Calculated properties

compound, symmetry, functional, "magnetic ions' share of the states at the poorer edge of the gap by DMFT, taken as 0 if there is no gap or a wide band sets it [%]"
La4MgMo2O12, "P-1, no. 2", PBEsol+DMFT at 600 K, 68